First-principles data

| Formula | Space group | Method | Plasma frequency [eV] | Rms Fermi velocity [×10⁵ m/s] | Resistivity times mean free path [×10⁻¹⁶ Ω m²] | Lowest plasma frequency [eV] | Highest plasma frequency [eV] | Resistivity times mean free path along best axis [×10⁻¹⁶ Ω m²] |
|---|---|---|---|---|---|---|---|---|
| Ga₄Si₂Sr₃ | C2/m, monoclinic | r2SCAN meta-GGA | 3.02 | 5.45 | 30.7 | 2.63 | 3.43 | 23.5 |